Computed values

At the r2SCAN+rVV10 level, F-43m CdS(110) on I-42d CdGeAs2(110) (remark: not checked against measurements) shows a valence offset (film less substrate) of -1.20 eV and a conduction offset (film less substrate) of 0.20 eV.
According to r2SCAN meta-GGA, La3AgAu2 (P4/mmm) has a computed band gap of 0.00 eV.